Simulation summary

monoclinic K₃MnGa₂O₁₀H₄ (space group C2, No. 5)
functional: HSE06 hybrid DFT
theoretical band gap: 2.0 eV

orthorhombic Ca-Rh-Ga compound Ca₂Rh₅Ga₄ (space group Fmmm, No. 69)
functional: r2SCAN meta-GGA
shear modulus: 42.4 GPa
Young's modulus: 113 GPa
Poisson ratio: 0.33
density: 7.25 g/cm³
hydrostatic bulk modulus: 110 GPa
universal anisotropy index: 0.30

tetragonal zirconium zinc silicide Zr₄ZnSi (space group P4/mcc, No. 124)
functional: r2SCAN meta-GGA
quadrupole coupling size (Zn): 14.9 MHz
highest NQR line (Zn): 4.48 MHz
field gradient Vzz (Si): 4.68 ×10²¹ V/m²
field gradient's asymmetry (Si): 0.00

copper(100) [Fm-3m]/calcium stannate (010) [Pnma]
functional: r2SCAN+rVV10 with HSE06 band edges
remark: this method failed a lab check: a barrier's change between two metals on one substrate
electron barrier: 1.29 eV
hole barrier: 2.92 eV

MnFe2Co3 (space group P4/mmm)
functional: r2SCAN meta-GGA
rms displacement along one axis at 298 K (Mn): 0.058 Å
rms displacement along one axis at 298 K (Fe): 0.057 Å
rms displacement along one axis at 298 K (Co): 0.057 Å

hexagonal Ho-Au-In compound HoAuIn (space group P-62m, No. 189)
functional: r2SCAN meta-GGA
interband ε2 (0.5 eV): 11
interband ε2 (0.75 eV): 9.1
interband ε2 (1 eV): 30
interband ε2 (1.25 eV): 44
interband ε2 (1.5 eV): 38
interband ε2 (2 eV): 20

orthorhombic Sc-Cu-Ag compound Sc₆Cu₂Ag (space group Immm, No. 71)
functional: r2SCAN meta-GGA
plasma frequency: 1.69 eV
rms Fermi velocity: 1.48 ×10⁵ m/s
resistivity times mean free path: 27.8 ×10⁻¹⁶ Ω m²
lowest plasma frequency: 1.49 eV
highest plasma frequency: 1.92 eV
resistivity times mean free path along best axis: 22.1 ×10⁻¹⁶ Ω m²

hexagonal Sc₆As₂S (space group P-62m, No. 189)
functional: r2SCAN meta-GGA
shear modulus: 64 GPa
Young's modulus: 156 GPa

tetragonal Ti-Pd-Au compound TiPd₄Au₄ (space group I4/mmm, No. 139)
functional: r2SCAN meta-GGA
bulk modulus: 170 GPa

orthorhombic Mg-Pd-In compound Mg₈Pd₂In₃ (space group Cmmm, No. 65)
functional: r2SCAN meta-GGA
states at the Fermi level per eV per atom of its element (Pd 4d): 0.074
states at the Fermi level per eV per atom of its element (In 5s): 0.086
states at the Fermi level per eV per atom of its element (In 5p): 0.63

Ag3SnP7 (space group P21/m), (010) surface, ending in half a plane of AgSnP over Ag, from the bulk band edges
functional: r2SCAN meta-GGA
surface ionization energy: 4.7 eV

tetragonal bismuth iron oxide Bi₂FeO₆ (space group P4₂/mnm, No. 136)
functional: HSE06 hybrid DFT
sizes of the largest moments within atomic spheres (Fe): 4.02 μB